First-principles data

| Formula | Space group | Theory | Result |
|---|---|---|---|
| cubic AlCo$_4$Mn$_3$ | #229 | r²SCAN | unit cell volume (Z = 2) 182.4 Å³; volume per atom 11.40 Å³ |
| cubic cadmium metal | #225 | vdW-DF-C09 | cell volume V 82.76 Å³; number of atoms in the cell 4; volume per atom 20.69 Å³ |